First-principles data

| Compound | Symmetry | Case | Theory | Remark | Result |
|---|---|---|---|---|---|
| tetragonal Rb4NaCu3F12 | #139 | - | HSE | - | calculated band gap 1.61 eV |
| LaPdAl | Pbcm | - | r²SCAN | - | absorption of a small sphere in water (400 to 700 nm) 21 μm²/μm³; absorption of a small sphere in water (700 to 1350 nm) 4.9 μm²/μm³ |
| tetragonal PtAu3 | #123 | - | TPSS | - | volume 16.9 Å³/atom |
| tetragonal Cs2TlZn2F7 | #139 | - | HSE | - | calculated band gap 5.56 eV |
| monoclinic PbGe2Te3 | #8 | +2% biaxial (001) strain at constant perpendicular cell length | r²SCAN | doubtful | mean electronic relative permittivity 19.80; long-wavelength refractive index (mean over directions) 4.449 |
| Aurivillius-phase strontium bismuth tantalate | #36 | Sr(Bi) center | the study of a defect (r²SCAN, against HSE06's band edges) | - | defect's formation energy in mid-gap, under the growth that favours it 0.37 eV |
| K2InTiI6 | P1 | - | r²SCAN+U+rVV10 | - | formation energy -1.10 eV/atom |
| FeNiP | P-62m | - | r²SCAN | - | bulk modulus 170 GPa |
| HfSiO4 | I41/amd | Al on Si's site next to interstitial H | HSE | - | metastable transition level above valence band (0/-1) 6.79 eV; metastable transition level below conduction band (0/-1) 0.45 eV; metastable transition level above valence band (-1/-2) 3.79 eV; metastable transition level below conduction band (-1/-2) 3.45 eV |
| cubic Ba8Pt4Sc3O18 | #221 | - | r²SCAN | - | net spin moment (with spin-orbit coupling) 0.38 μB per formula unit |
| Y3Mg3CuZnGa | P-6 | - | r²SCAN | - | formation energy -0.38 eV/atom |
| orthorhombic Sc6Rh2Sn | #71 | - | r²SCAN | - | permittivity at 633 nm (ε1) -1.5; permittivity at 633 nm (ε2) 18 |
| triclinic Ag2CdZn3Ga2S8 | #1 | - | HSE | - | calculated band gap 2.70 eV |
| orthorhombic Sr6Ge5N2 | #59 | - | r²SCAN | - | nearest neighbours (Ge–N) 1.89 Å; nearest neighbours (Sr–N) 2.44 Å; nearest neighbours (Ge–Ge) 2.55 Å; nearest neighbours (Sr–Ge) 3.09 Å |
| glassy HfSiZrMgOx (Hf:Si:Zr:Mg = 47:31:13:9) | - | - | r²SCAN+rVV10 | a learned potential made the glass | Cahill-Pohl minimum thermal conductivity at 300 K 0.97 W/(m K); Cahill-Pohl minimum thermal conductivity at high temperature 1.1 W/(m K); longitudinal speed of sound 5.00 km/s; transverse speed of sound 2.71 km/s |
| EuTiN2 | Pmmn | - | r²SCAN | - | resistivity times mean free path along worst axis 339 ×10⁻¹⁶ Ω m²; spin polarisation of current -28 % |
| monoclinic Bi6MgO8(SO4)2 | #5 | N(O) center, multiplicity 4, Wyckoff letter c, fractional position 0.12, 0.68, 0.17 | r²SCAN with HSE06 band edges | - | emission width at 300 K (electron capture at charge 0) 0.73 eV |
| monoclinic SrPbLuTaO6 | #4 | - | HSE | - | volume 14.1 Å³/atom |
| Sr2ZnSi2O7 | P-421m | P on Si's site | r²SCAN with HSE06 band edges | - | unpaired electrons (charge +1) 0.00; unpaired electrons (charge 0) 1; unpaired electrons (charge -1) 0.00 |
| orthorhombic Cu3Zn | #59 | - | r²SCAN | - | interband ε2 (3 eV) 5.7; interband ε2 (5 eV) 6.5 |
| rhombohedral ordered Hg0.5Zn0.5O | #166 | - | HSE | - | complexity factor of the electrons in HSE06 1.1; electron mass in HSE06, in the lightest direction 0.23 mₑ; electron mass in HSE06, in the heaviest direction 0.55 mₑ; assured complexity factor of the electrons in HSE06 1.1; assured density-of-states mass of the electrons in HSE06 0.40 mₑ; least vertical distance from the electrons' band to the next, near its edge, in HSE06, up to 5 eV 4.15 eV |
| triclinic Cr4RhIr7 | #2 | Mössbauer hyperfine parameters of 193Ir | r²SCAN | - | mean isomer shift against Ir metal 0.73 mm/s |
| hexagonal Mg10Ag3Ga3 | #189 | - | r²SCAN | - | formation energy -0.15 eV/atom |
| monoclinic Na3HoI6 | #5 | - | r²SCAN+rVV10 | - | volume 37.2 Å³/atom |